Computed values

r2SCAN+U gives MgSc2V2O8 (C2) a depth of the opposite-spin VBM below the overall VBM of 1.89 eV and an opposite-spin conduction band edge above the CBM of 0.75 eV.
r2SCAN+U gives monoclinic Br2 I4 Tl2 U1 (C2/m) a depth of the opposite-spin VBM below the overall VBM of 0.25 eV and an opposite-spin conduction band edge above the CBM of 1.05 eV.
r2SCAN+rVV10 predicts that triclinic Nb1 P2 S6 (P1) has a depth of the opposite-spin VBM below the overall VBM of 0.95 eV and an opposite-spin conduction band edge above the CBM of 0.18 eV.
DFT-r2SCAN predicts that trigonal Am1 Cs3 O6 Sb2 (P$\bar{3}$m1) has a depth of the opposite-spin VBM below the overall VBM of 1.58 eV and an opposite-spin conduction band edge above the CBM of 1.28 eV.
r2SCAN+rVV10 predicts that rhombohedral Np3 Rb4 S8 Sc1 (R$\bar{3}$m) has a depth of the opposite-spin VBM below the overall VBM of 2.18 eV and an opposite-spin conduction band edge above the CBM of 0.33 eV.
r2SCAN+U gives triclinic Cl6 In2 Mn1 V1 (P$\bar{1}$) a depth of the opposite-spin VBM below the overall VBM of 0.92 eV and an opposite-spin conduction band edge above the CBM of 0.18 eV.
r2SCAN+U gives KAg2PuCl6 (R-3) a depth of the opposite-spin VBM below the overall VBM of 0.69 eV and an opposite-spin conduction band edge above the CBM of 1.27 eV.
r2SCAN+rVV10 predicts that triclinic C$_{24}$H$_{16}$CoN$_{10}$Se$_2$ (P$\bar{1}$) has a depth of the opposite-spin VBM below the overall VBM of 0.32 eV and an opposite-spin conduction band edge above the CBM of 0.45 eV.
DFT-r2SCAN gives Er3AmS6 (P21/m) a depth of the opposite-spin VBM below the overall VBM of 0.17 eV and an opposite-spin conduction band edge above the CBM of 1.48 eV.
r2SCAN+rVV10 gives cubic Fr$_2$RbCmCl$_6$ (Fm$\bar{3}$m) a depth of the opposite-spin VBM below the overall VBM of 0.69 eV and an opposite-spin conduction band edge above the CBM of 0.51 eV.
DFT-r2SCAN gives orthorhombic Al2 Eu1 S4 (Cccm) a depth of the opposite-spin VBM below the overall VBM of 2.77 eV and an opposite-spin conduction band edge above the CBM of 0.40 eV.
r2SCAN+U predicts that monoclinic Ag1 Cl5 Pu1 Tl1 (C2/c) has a depth of the opposite-spin VBM below the overall VBM of 0.76 eV and an opposite-spin conduction band edge above the CBM of 1.56 eV.
r2SCAN+U predicts that triclinic La5 Mo4 O16 (P1) has a depth of the opposite-spin VBM below the overall VBM of 0.47 eV and an opposite-spin conduction band edge above the CBM of 0.20 eV.
r2SCAN+U predicts that orthorhombic Br3 Pu1 Rb1 (Pnma) has a depth of the opposite-spin VBM below the overall VBM of 3.98 eV and an opposite-spin conduction band edge above the CBM of 0.26 eV.